CaMg3Br8 (R-3m)
functional: r²SCAN+rVV10
energy above the convex hull: 16 meV/atom
E_coh: 3.47 eV/atom
density ρ: 3.71 g cm⁻³

MgPd3Sn3 (R-3)
functional: r2SCAN meta-GGA
color coordinate L*: 79
color coordinate a*: -2
CIE b*: -5
C* (CIELAB color): 5

BaIn2Si2 (Cmcm)
functional: r2SCAN meta-GGA
R at λ = 450 nm: 57 %
R at λ = 550 nm: 53 %
R at λ = 633 nm: 50 %
R at λ = 650 nm: 50 %

NaCuCrCl6 (C2)
functional: r²SCAN+U
energy above the convex hull: 28 meV/atom
density ρ: 2.87 g cm⁻³

PdP2O6 (Pmna), +1.5% uniaxial strain along [100]
functional: DFT (PBEsol)
remark: without LO-TO splitting
highest optical phonon frequency at Γ: 1167 cm⁻¹

P6_3/mcm Y5Si3(0001)/Pnma GeS(100)
functional: r²SCAN+rVV10
shortest interfacial contact distance: 2.33 Å
interface dipole potential: -2.05 eV

Mg4IrZn2 (R-3m)
functional: r2SCAN meta-GGA
interband ε_2 at 0.5 eV: 20
interband ε_2 at 0.75 eV: 21
interband ε_2 at 1 eV: 25
interband ε_2 at 1.25 eV: 29
interband ε_2 at 1.5 eV: 31
interband ε_2 at 2 eV: 27

LiAg(NO3)2 (C2/c)
functional: r²SCAN shifted to the HSE06 gap
refractive index n (λ → ∞): 1.76
ε_inf: 3.09
RI at 589 nm: 1.80
Δn(λ → ∞): 0.385
optical anisotropy Δn (589 nm): 0.425
Abbe number: 23

La2Pd3GeSi4 (P-4m2)
functional: r2SCAN meta-GGA
La-5d N(E_F) per eV per La atom: 0.44
La-4f N(E_F) per eV per La atom: 0.097
Pd-4d N(E_F) per eV per Pd atom: 0.20
Ge-4s N(E_F) per eV per Ge atom: 0.064
Ge-4p N(E_F) per eV per Ge atom: 0.15
Si-3p N(E_F) per eV per Si atom: 0.31

ScZnGa (P6_3mc)
functional: r2SCAN meta-GGA
Ga 4p PDOS per atom integrated over occupied states: 3.1
mean energy of the filled gallium 4p states measured from the Fermi level: -2.52 eV

KAg2VBr6 (P1)
functional: r²SCAN+U+rVV10
N_v at 300 K: 1e+20 cm⁻³
energy offset ΔE to the next same-spin valence band: 0.10 eV
E_VBM − E_VBM(opposite spin): 0.03 eV

Hf3Fe2Ni (P4/mmm)
functional: r2SCAN meta-GGA
cell volume per atom: 15.4 Å³ per atom

WTe2 (P-6m2)
functional: r²SCAN+rVV10 shifted to the HSE06 gap
RI at 589 nm (polarization ⊥ c): 4.92
refractive index at 589 nm for light polarized along c: 3.64

F-43m YNiSb(110)/P4/nmm LaCuOSe(100) interface
functional: r²SCAN+rVV10 with HSE06 band edges
valence band offset E_v(YNiSb) − E_v(LaCuOSe): 1.50 eV
conduction band offset E_c(YNiSb) − E_c(LaCuOSe): -0.727 eV

stillwellite-type BaBAsO5, neutral B-site vacancy, B-rich
functional: r2SCAN meta-GGA
unrelaxed defect formation energy: 11.74 eV
Δμ_tot: 1 μB

Ti3O5(OH)2 (C2/m), valence-band holes
functional: r²SCAN+SOC
remark: The holes are so heavy that they may hop rather than move in bands, which the calculation assumes
maximum PF/τ at 600 K: 6.9 ×10¹⁰ W/(m K² s)
maximum PF/τ at 900 K: 7.1 ×10¹⁰ W/(m K² s)

MoGaAl4 (Cmc2_1)
functional: r2SCAN meta-GGA
EFG V_zz (Mo): 7.11 ×10²¹ V/m²
Mo-site field-gradient asymmetry parameter: 0.76
magnitude of e²qQ/h at the Mo site: 3.78 MHz
frequency of the uppermost Mo NQR line: 1.04 MHz
EFG V_zz (Ga): -2.97 ×10²¹ V/m²
Ga-site field-gradient asymmetry parameter: 0.96

beta-NaS, +3% biaxial strain in the (0001) plane
functional: DFT-LDA
total energy per atom referenced to zero strain: 8.204 meV/atom
mean in-plane stress σ_∥ (positive = tensile): 2.278 GPa

CaIn (I4/mmm), (001) surface, ending in 2 Ca over Ca
functional: r2SCAN meta-GGA
work function Φ: 2.78 eV

BiInSe2 (R3m), valence-band holes
functional: r²SCAN+SOC
remark: The undoped crystal's own electrons and holes change the coefficient by 10 μV/K or more up to 10¹⁸ per cm³ at 300 K, up to 10¹⁹ at 600 K and up to 10²⁰ at 900 K, and the second set's often at heavier doping and lower temperature too. Those values hang on the gap, and on giving electrons and holes the same relaxation time. r2SCAN usually makes a gap too narrow. HSE06 gives these bands a gap of 0.20 eV
(S²σ/τ)_max at T = 300 K subject to abs(S) ≥ 100 μV/K: 20 ×10¹⁰ W/(m K² s)

SrAu2F12 (P-4m2)
functional: HSE06 hybrid DFT
ε_inf: 2.37
n: 1.54
n_max − n_min: 0.016
sub-gap reflectivity R: 0.045
electronic polarisability: 18.0 Å³ per formula unit

Tl2SrCaCl6 (R3)
functional: r²SCAN shifted to the HSE06 gap+SOC
refractive index n (λ → ∞): 1.81
ε_inf: 3.26
RI at 589 nm: 1.85
Δn(λ → ∞): 0.028
optical anisotropy Δn (589 nm): 0.031
Abbe number: 27

C3H3N7O3 (P-1)
functional: r²SCAN+rVV10
bulk modulus K: 16 GPa

Ni9GaGe2 (P4/mmm)
functional: r2SCAN meta-GGA
shear modulus of elasticity: 100 GPa
Young's modulus (Y): 259 GPa
Poisson's ratio ν: 0.30
density ρ: 9.31 g cm⁻³
bulk modulus B: 211 GPa
elastic anisotropy (universal index): 0.29

rock-salt EuS (Fm-3m)
functional: vdW-DF2
P-wave velocity: 4.13 km/s
v_T: 2.51 km/s
Debye characteristic temperature: 271 K
lab value: Debye temperature = 280 K (cubic)

Ba5OS4 (I4)
functional: r²SCAN+rVV10
hole effective mass in the ab plane: 0.96 m₀
hole effective mass along the c axis: 2.1 m₀

B2 FeCo (Pm-3m), dilute Sn dopant
functional: r2SCAN meta-GGA
remark: it replaces Fe
ΔH_soln (at solute saturation): 0.66 eV
volume change of the host lattice: 7.9 Å³ per solute atom

ZrRhGe (Pnma)
functional: r2SCAN meta-GGA
superconducting pairing gap: 0.46 meV
superconducting gap spread: 39 %
London penetration depth λ_L: 82 nm
coherence length in the superconducting state: 90 nm
phonon-enhanced Sommerfeld coefficient: 6.9 mJ/(K² mol of formula units)
density of states at the Fermi level for both spins: 0.60 per eV per atom

Ta3MoGa2C2 (P3m1)
functional: DFT (PBEsol)
theoretical energy gap: 0.00 eV

6H-CdI2 (P3m1)
functional: r²SCAN+rVV10 and r²SCAN
remark: signs depend on the cell's orientation
piezoelectric strain tensor component d15: 3.9 pC/N
piezoelectric strain tensor component d22: 0.0 pC/N
piezoelectric strain tensor component d31: -0.1 pC/N
piezoelectric strain tensor component d33: 0.3 pC/N

GdMo2SbO9 (C2/c)
functional: r²SCAN+U
bulk modulus K: 50 GPa

K2C2O4 (Pbam)
functional: r2SCAN meta-GGA
shear modulus of elasticity: 11.7 GPa
Young's modulus (Y): 31.7 GPa
Poisson's ratio ν: 0.36
density ρ: 2.43 g cm⁻³
bulk modulus B: 35.4 GPa
elastic anisotropy (universal index): 10